{"formula": "RbLi2(BH4)3", "sg": "P6_222", "case": "conduction-band electrons", "xc": "r2SCAN+SOC", "Seebeck coefficient at 300 K and a carrier concentration of 1e+18 cm⁻³ [μV/K]": -415, "Seebeck coefficient at 300 K and a carrier concentration of 1e+19 cm⁻³ [μV/K]": -221, "Seebeck coefficient at 300 K and a carrier concentration of 1e+20 cm⁻³ [μV/K]": -67, "Seebeck coefficient at 300 K and a carrier concentration of 1e+21 cm⁻³ [μV/K]": -10}
{"formula": "Ba3Au4Al4", "sg": "I-43m", "xc": "r2SCAN meta-GGA", "intensity reflection coefficient at 450 nm [%]": 50, "intensity reflection coefficient at 550 nm [%]": 53, "intensity reflection coefficient at 633 nm [%]": 54, "intensity reflection coefficient at 650 nm [%]": 56}
{"formula": "LaBiAl2O6", "sg": "Imm2", "case": "-3% uniaxial strain along [100]", "xc": "RS-DDH+SOC", "computed bandgap [eV]": 4.59}
{"formula": "Co3Pd", "sg": "P4/nmm", "xc": "r2SCAN meta-GGA", "compression modulus [GPa]": 190}